{"compound": "bixbyite In2O3", "space_group": "Ia-3, cubic", "system": "Sn-F pair (Sn_In–F_O)", "method": "DFT-r2SCAN", "binding energy of the complex ((F_O-Sn_In)^{2+} from F_O^{+} + Sn_In^{+}, > 0 is attractive) [eV]": -0.61}
{"compound": "diamond cubic Si", "space_group": "Fd-3m", "system": "Sn on Si's site next to a vacancy of Si", "method": "DFT-HSE06", "binding energy of the complex (p-type limit, E_F = E_v, > 0 is attractive) [eV]": 1.22, "binding energy of the complex (E_F = E_v + E_g/2, > 0 is attractive) [eV]": 1.24, "binding energy of the complex (neutral defects, > 0 is attractive) [eV]": 1.24}
{"compound": "ferroelectric orthorhombic HfO2", "system": "H-Y pair (H_i–Y_Hf)", "method": "DFT-HSE06", "binding energy of the complex ((Y_Hf-H_i)^{+} from Y_Hf^{0} + H_i^{+}, > 0 is attractive) [eV]": 0.13, "binding energy of the complex ((Y_Hf-H_i)^{0} from Y_Hf^{-} + H_i^{+}, > 0 is attractive) [eV]": 0.26, "binding energy of the complex ((Y_Hf-H_i)^{2-} from Y_Hf^{-} + H_i^{-}, > 0 is attractive) [eV]": 0.22}
{"compound": "wurtzite GaN", "system": "Be-P pair (Be_i–P_N)", "method": "DFT-HSE06", "remark": "the host may rearrange around P_N–Be_i(0)", "binding energy of the complex ((P_N-Be_i)^{0} from P_N^{0} + Be_i^{2+} + 2 e⁻, > 0 is attractive) [eV]": 0.32}